Computed values

## InGaZnO₄ (space group P2/m), pair made of a gallium vacancy and a zinc-on-gallium antisite, atomically ordered alloy
hybrid DFT (HSE06) results
remark: the host may rearrange around Zn_Ga–v_Ga(+2); Zn_Ga–v_Ga(+2) has rearranged away from the named sites; Zn_Ga–v_Ga(+1) can rearrange into a lower defect; the host may rearrange around Zn_Ga–v_Ga(+1)
E(+2/+1) - E_VBM: 0.29 eV
E_CBM - E(+2/+1): 2.69 eV

## Nb₂PS₁₀ (space group P2₁2₁2), niobium vacancy, 4c site (0.21, 0.75, 0.43)
hybrid DFT (HSE06) results
remark: further charges may be stable
acceptor ionization energy (0/−1): 0.82 eV
E_CBM - E(0/−1): 1.54 eV
E(−1/−2) - E_VBM: 1.79 eV
E_CBM - E(−1/−2): 0.57 eV

## RbNaZn2P2 (space group P-3m1), Pm on Na's site
DD-RSH-CAM results
remark: further charges may be stable; 4f levels left out
E(+2/+1) - E_VBM: 1.10 eV
E_CBM - E(+2/+1): 0.72 eV

## Pb4Zr3TiO12 (space group P1), interstitial H
hybrid DFT (HSE06) results
remark: further charges may be stable
E(+1/−1) - E_VBM: 3.32 eV
E_CBM - E(+1/−1): 0.65 eV

## BaLaAuTeSe₂ (space group Cmcm), selenium vacancy
r²SCAN+rVV10 with HSE06 band edges results
remark: further charges may be stable
E(+2/0) - E_VBM: 0.22 eV
E_CBM - E(+2/0): 1.54 eV

## CdBeS₂ (space group I4̄2d), cadmium vacancy
r²SCAN with HSE06 band edges results
remark: further charges may be stable
E(+4/+2) - E_VBM: 0.09 eV
E_CBM - E(+4/+2): 3.43 eV
E(+2/0) - E_VBM: 0.69 eV
E_CBM - E(+2/0): 2.84 eV
E(−1/−2) - E_VBM: 1.41 eV
E_CBM - E(−1/−2): 2.11 eV

## corundum-type In₂S₃, indium vacancy
hybrid DFT (HSE06) results
remark: further charges may be stable
E(+3/+1) - E_VBM: 0.80 eV
E_CBM - E(+3/+1): 0.59 eV
E(+1/−1) - E_VBM: 1.35 eV
E_CBM - E(+1/−1): 0.04 eV
E(−1/−3) - E_VBM: 1.38 eV
E_CBM - E(−1/−3): 0.01 eV

## Ag2CdSiTe2Se2 (space group C2), P on Si's site
hybrid DFT (HSE06) results
remark: further charges may be stable
E(+1/−1) - E_VBM: 0.99 eV
E_CBM - E(+1/−1): 0.34 eV

## SrBiS₂F (space group P4/nmm), sulfur vacancy, 2c site (0.25, 0.25, 0.81)
r²SCAN+rVV10 with HSE06 band edges results
remark: further charges may be stable; By its imaginary polar vibration the perfect crystal would distort at 0 K, and these numbers are for the undistorted form
E(+2/+1) - E_VBM: 1.22 eV
E_CBM - E(+2/+1): 0.00 eV
E(+1/0) - E_VBM: 1.22 eV
donor ionization energy (+1/0): 0.00 eV

## double perovskite La₂ZnPtO₆, oxygen interstitial
hybrid DFT (HSE06) results
remark: further charges may be stable
E(0/−2) - E_VBM: 2.33 eV
E_CBM - E(0/−2): 1.01 eV

## PdSe₂ (space group P2₁/c), selenium vacancy
r²SCAN+rVV10 with HSE06 band edges results
acceptor ionization energy (0/−1): 0.74 eV
E_CBM - E(0/−1): 0.30 eV
E(−1/−2) - E_VBM: 1.00 eV
E_CBM - E(−1/−2): 0.04 eV

## monoclinic HfO₂, pair made of a titanium dopant on a hafnium site and a silicon dopant on a hafnium site
DFT (r2SCAN) results
remark: some electrons of Si_Hf–Ti_Hf(-3) may be the host's own
E(−2/−3) - E_VBM: 4.44 eV

## MgSiP2 (space group Pna21), Si on Mg's site
hybrid DFT (HSE06) results
remark: further charges may be stable
E(+2/+1) - E_VBM: 1.31 eV
E_CBM - E(+2/+1): 1.23 eV
E(+1/0) - E_VBM: 1.59 eV
donor ionization energy (+1/0): 0.96 eV

## ZnTa2O6 (space group Pbcn), W on Ta's site, site 4c at 0 0.44 0.25
DD-RSH-CAM results
remark: further charges may be stable
E(+1/0) - E_VBM: 4.11 eV
donor ionization energy (+1/0): 1.64 eV
acceptor ionization energy (0/−1): 5.58 eV
E_CBM - E(0/−1): 0.18 eV

## α-PbO2-type GeO₂, carbon dopant on an oxygen site
DD-RSH-CAM results
remark: further charges may be stable
E(+1/0) - E_VBM: 3.15 eV
donor ionization energy (+1/0): 2.10 eV
acceptor ionization energy (0/−1): 3.90 eV
E_CBM - E(0/−1): 1.35 eV

## TeO₂ (space group Fdd2), carbon dopant on an oxygen site
r²SCAN with HSE06 band edges results
E(+4/+3) - E_VBM: 1.61 eV
E_CBM - E(+4/+3): 2.79 eV
E(0/−2) - E_VBM: 2.70 eV
E_CBM - E(0/−2): 1.70 eV

## KLaTe₂ (space group R3̄m), magnesium dopant on a lanthanum site
hybrid DFT (HSE06) results
E(+1/−1) - E_VBM: 0.52 eV
E_CBM - E(+1/−1): 1.68 eV

## Cu₂HgSiTe₂S₂ (space group C2), fluorine dopant on a tellurium site
r²SCAN with HSE06 band edges results
remark: further charges may be stable
E(+1/−1) - E_VBM: 0.66 eV
E_CBM - E(+1/−1): 0.35 eV

## Bi2Se2S (space group Pnma), Se on S's site
r²SCAN+rVV10 with HSE06 band edges results
remark: further charges may be stable
E(+2/0) - E_VBM: 0.24 eV
E_CBM - E(+2/0): 1.29 eV

## Zr₃SiO₈ (space group I4̄2m), zirconium interstitial
hybrid DFT (HSE06) results
remark: further charges may be stable
E(+1/0) - E_VBM: 4.97 eV
donor ionization energy (+1/0): 0.69 eV

## In₂AlN₃ (space group Cmc2₁), silicon dopant on an aluminum site
r²SCAN with HSE06 band edges results
remark: Its formation energy is below zero at every Fermi level, so either the crystal takes up this defect in bulk, or a competing phase that would limit it isn't listed
E(+1/0) - E_VBM: 2.04 eV
donor ionization energy (+1/0): 0.02 eV

## HfZrO₄ (space group Pc), pair made of a magnesium dopant on a hafnium site and an aluminum dopant on a hafnium site, atomically ordered alloy
hybrid DFT (HSE06) results
remark: the host may rearrange around Al_Hf–Mg_Hf(0); the host may rearrange around Al_Hf–Mg_Hf(-1)
acceptor ionization energy (0/−1): 1.07 eV
E_CBM - E(0/−1): 4.51 eV

## antifluorite Mg₂Si, lithium interstitial
hybrid DFT (HSE06) results
E(+1/0) - E_VBM: 0.56 eV
donor ionization energy (+1/0): 0.00 eV

## orthorhombic AgInS₂, sulfur-on-indium antisite
r²SCAN with HSE06 band edges results
remark: further charges may be stable
E(+1/0) - E_VBM: 0.51 eV
donor ionization energy (+1/0): 1.10 eV
acceptor ionization energy (0/−1): 0.97 eV
E_CBM - E(0/−1): 0.64 eV